* Cr3GaN (space group Cmcm): GGA-PBEsol (remark: doubtful) conventional cell volume 216.6 Å³, number of atoms in the cell 20
* NbAuIn (space group P63/mmc): SCAN volume of the conventional unit cell 110.2 Å³, number of formula units Z 2
* WMo2 (space group Fmmm): MACE-MPA-0 (machine-learned potential) volume of the unit cell (12 atoms) 189.6 Å³, volume per atom 15.80 Å³
* Al3BN3P (space group P3m1): TM volume of the unit cell (8 atoms) 86.91 Å³, volume per atom 10.86 Å³
* CaCu (space group Pm-3m): HSE unit cell volume (Z = 1) 47.10 Å³, volume per atom 23.55 Å³
* Al8C5 (space group R-3m): GGA-PBEsol cell volume V (hexagonal axes) 468.8 Å³, number of atoms in the cell 39, volume per atom 12.02 Å³
* Cd3Bi2S2Cl8 (space group C2/m): rev-vdW-DF2 conventional cell volume 791.8 Å³, number of formula units Z 2
* Na8O(O2)(OH)4 (space group C2/m): r2SCAN+rVV10 volume of the unit cell (Z = 2) 424.1 Å³, volume per atom 11.16 Å³
* ZrIBr (space group Pnma): vdW-DF3-opt2 unit-cell volume 340.6 Å³, number of atoms in the cell 12, volume per atom 28.38 Å³
* Sr3Zn3Si2 (space group Cmcm): r²SCAN unit-cell volume (Z = 4) 822.7 Å³
* Sr2CuScO4 (space group P4/mmm): r²SCAN unit cell volume 127.7 Å³, number of formula units Z 1
* WReO6 (space group P4/mmm): r²SCAN cell volume V 108.6 Å³, number of formula units Z 1
* Y8IrPd2 (space group C2/m): r²SCAN volume of the conventional unit cell 576.2 Å³, number of atoms in the cell 22
* RhBe5 (space group F-43m): r²SCAN cell volume 208.3 Å³, number of atoms in the cell 24, volume per atom 8.680 Å³
* LiPdIn2 (space group Fm-3m): PET-OMAD-S (machine-learned potential) unit cell volume (16 atoms) 276.5 Å³
* Cs2CaMgF6 (space group Fm-3m): r2SCAN0 unit cell volume (Z = 4) 644.0 Å³, volume per atom 16.10 Å³